formula & space group & system & theory & average surface energy [J m⁻²] & average tensile surface stress (τ11 + τ22)/2 [N/m] \\
\hline
(001)-oriented orthorhombic CaIrO3 surface & Cmcm, no. 63 & terminated by CaO over O and, on the other side, terminated by O over Ir & DFT-r2SCAN & 1.69 & -0.4 \\